Calculated properties

orthorhombic BaTe2O6 (Cmcm) by r2SCAN -> compliances at 0 K (S11) 6.01 1/TPa, compliances at 0 K (S22) 10.9 1/TPa, compliances at 0 K (S33) 4.98 1/TPa, compliances at 0 K (S12) -1.24 1/TPa, compliances at 0 K (S13) -1.85 1/TPa, compliances at 0 K (S23) -1.21 1/TPa
tetragonal BaZn2Si2 (barium zinc silicide) (I4/mmm) by r2SCAN -> compliances at 0 K (S11 + S12) 8.04 1/TPa, compliances at 0 K (S13) -2.85 1/TPa, compliances at 0 K (S33) 10.5 1/TPa
chalcopyrite AgAlS2 by r2SCAN -> compliances at 0 K (S11 + S12) 16.2 1/TPa, compliances at 0 K (S13) -11.9 1/TPa, compliances at 0 K (S33) 29.8 1/TPa
beta-Si3N4 by r2SCAN -> compliances at 0 K (S11 + S12) 1.72 1/TPa, compliances at 0 K (S13) -0.34 1/TPa, compliances at 0 K (S33) 1.92 1/TPa
Cu2CdGeTe4 (I-42m) by r2SCAN+rVV10 -> compliances at 0 K (S11 + S12) 16.3 1/TPa, compliances at 0 K (S13) -10.4 1/TPa, compliances at 0 K (S33) 27.5 1/TPa
orthorhombic HfTi2N (hafnium titanium nitride) (Cmmm) by r2SCAN -> compliances at 0 K (S11) 3.79 1/TPa, compliances at 0 K (S22) 3.79 1/TPa, compliances at 0 K (S33) 3.03 1/TPa, compliances at 0 K (S12) -1.07 1/TPa, compliances at 0 K (S13) -0.64 1/TPa, compliances at 0 K (S23) -0.36 1/TPa
SrAu3In3 (Pmmn) by r2SCAN -> compliances at 0 K (S11) 13.5 1/TPa, compliances at 0 K (S22) 20.0 1/TPa, compliances at 0 K (S33) 11.9 1/TPa, compliances at 0 K (S12) -7.59 1/TPa, compliances at 0 K (S13) -1.99 1/TPa, compliances at 0 K (S23) -6.10 1/TPa
hexagonal Pd2Si (palladium silicide) (P-62m) by r2SCAN -> compliances at 0 K (S11 + S12) 6.65 1/TPa, compliances at 0 K (S13) -5.50 1/TPa, compliances at 0 K (S33) 14.1 1/TPa
orthorhombic Gd3GaO6 (gadolinium gallium oxide) (Cmc21) by r2SCAN -> compliances at 0 K (S11) 5.00 1/TPa, compliances at 0 K (S22) 5.28 1/TPa, compliances at 0 K (S33) 4.34 1/TPa, compliances at 0 K (S12) -1.24 1/TPa, compliances at 0 K (S13) -1.22 1/TPa, compliances at 0 K (S23) -1.30 1/TPa
stannite Cu2ZnSiTe4 by r2SCAN+rVV10 -> compliances at 0 K (S11 + S12) 13.5 1/TPa, compliances at 0 K (S13) -7.81 1/TPa, compliances at 0 K (S33) 21.2 1/TPa
MgAl2Se4 (R-3m) by r2SCAN+rVV10 -> compliances at 0 K (S11 + S12) 8.09 1/TPa, compliances at 0 K (S13) -2.21 1/TPa, compliances at 0 K (S33) 23.7 1/TPa
orthorhombic TiP2 (titanium phosphide) (Pnma) by r2SCAN -> compliances at 0 K (S11) 4.52 1/TPa, compliances at 0 K (S22) 4.22 1/TPa, compliances at 0 K (S33) 3.66 1/TPa, compliances at 0 K (S12) -0.79 1/TPa, compliances at 0 K (S13) -0.89 1/TPa, compliances at 0 K (S23) -0.73 1/TPa
Y5Si3 (P63/mcm) by r2SCAN -> compliances at 0 K (S11 + S12) 5.11 1/TPa, compliances at 0 K (S13) -1.44 1/TPa, compliances at 0 K (S33) 9.18 1/TPa